Computed values

PBEsol+D3 run on CsLiZnO2 [P3m1] finished: effective mass of electrons = 0.30 mₑ
r2SCAN+rVV10 run on TaI₂Cl₂ [Immm, No. 71] finished: stiffness coefficient c11 = 78.8 GPa, stiffness coefficient c12 = 4.5 GPa, stiffness coefficient c13 = 12.3 GPa, stiffness coefficient c22 = 28.8 GPa, stiffness coefficient c23 = 10.7 GPa, stiffness coefficient c33 = 21.6 GPa
r²SCAN run on G-phase V₆Ni₁₆Si₇ (remark: In frozen waves, with the same functional and other k-points, the mode nearest to the one at 119 cm⁻¹ lies at 129, so that frequency is doubtful) finished: pressure coefficient of the highest-frequency mode = 4.3 cm-1/GPa, Grüneisen parameter of the highest-frequency mode = 1.77, minimum Grüneisen coefficient of vibrational modes with wavenumbers of at least 50 cm-1 = 0.4, bulk modulus (K) = 202 GPa
r2SCAN+rVV10 run on Na5VWSe8 [C2], (021) surface finished: surface energy per unit area = 0.2 J/m^2
r2SCAN with HSE06 band edges run on delafossite LaCuO2 [R-3m], interstitial H (remark: further charges may be stable) finished: E(+/0) - E_VBM = 1.98 eV, E_CBM - E(+/0) = 1.88 eV, E(0/-) - E_VBM = 2.36 eV, E_CBM - E(0/-) = 1.51 eV
r²SCAN run on Y₃MgAgAu₂Cd₂ [Amm2, No. 38] finished: unscreened Drude plasma energy = 4.01 eV, smallest principal Drude plasma energy ħω_p = 3.42 eV, lowest plasmon energy = 6.39 eV, localized surface plasmon resonance quality factor −ε1/ε2 at 633 nm = 0.25, solar absorptivity of the opaque material = 38 %, VLT (10 nm film) = 26 %
r2SCAN+D4 run on α-CaSiN₂ finished: enthalpy of formation = -1.5 eV atom⁻¹
r²SCAN run on SrPd₃Si₂ [P6/mmm, No. 191] finished: Vzz at the Sr nucleus = 5.96 ×10²¹ V/m², ηQ(Sr) = 0.00, Sr NQCC (absolute value) = 44.0 MHz, highest-frequency Sr NQR line = 7.33 MHz, Vzz at the Pd nucleus = -1.41 ×10²¹ V/m², ηQ(Pd) = 0.73